At the r²SCAN level, Ti3Pt2Zn2 (Cmmm) shows a second-order elastic constant C11 of 295 GPa, a second-order elastic constant C12 of 104 GPa, a second-order elastic constant C13 of 112 GPa, a second-order elastic constant C22 of 321 GPa, a second-order elastic constant C23 of 56.1 GPa and a second-order elastic constant C33 of 320 GPa.
At the PBEsol level, V_{Fe}^0 (site 2 of 2) in hexagonal Fe1 La1 (P6_3/mmc, no. 194) (32-atom simulation cell) shows an average outward displacement of the defect's nearest neighbors of -0.110 Å and a maximum change in position of a host atom of 0.110 Å.